Formula & Symmetry & Functional & Constant-volume heat capacity (Cv, 50 K) [J/(mol K)] & Constant-volume heat capacity (Cv, 100 K) [J/(mol K)] & Constant-volume heat capacity (Cv, 200 K) [J/(mol K)] & Constant-volume heat capacity (Cv, 298 K) [J/(mol K)] & Constant-volume heat capacity (Cv, 600 K) [J/(mol K)] & Constant-volume heat capacity (Cv, 1000 K) [J/(mol K)] \\
\hline
ScKTeSe & R3m, #160 & r²SCAN+rVV10 & 38.0 & 72.8 & 91.6 & 96.0 & 98.8 & 99.6 \\